Simulation summary

Crystal & Symmetry & Functional & Remark & Result \\
\hline
Y2VIr3 & R-3m & r²SCAN & - & cell volume V (hexagonal axes) 319.1 Å³; number of formula units Z 3 \\
MoSi & P2_13 & r²SCAN & - & cell volume V 114.6 Å³; number of atoms in the cell 8 \\
W23Si44Bi8As2 & C2/m & r²SCAN & - & cell volume V (154 atoms) 2466 Å³ \\
AgZnPSO3 & P1 & SevenNet-l3i5 (machine-learned potential) & - & cell volume V (7 atoms) 116.6 Å³ \\
HfSnO4 & R-3m & SevenNet-l3i5 (machine-learned potential) & - & cell volume V (hexagonal axes) 201.0 Å³; number of atoms in the cell 18; volume per atom 11.17 Å³ \\
YMnAs & P4/nmm & r²SCAN & - & cell volume V 117.2 Å³; number of atoms in the cell 6 \\
Na4InO & F-43m & r²SCAN & - & cell volume V (Z = 16) 2256 Å³ \\
AgAuIn2Te8 & P-1 & PET-MAD-S 1.6 (machine-learned potential) & doubtful: it relaxed to a cell whose proportions differ from the given one's by over 8% & cell volume V 368.6 Å³; number of atoms in the cell 12 \\